Computed values

1. PdGeO$_4$ in C2/m: r2SCAN+rVV10 closest Ge–O contact distance 1.90 angstrom, closest Pd–O contact distance 1.99 angstrom
2. Tl$_2$NiF$_4$ in I4/mmm: r2SCAN+U net magnetization 0.0 μB per atom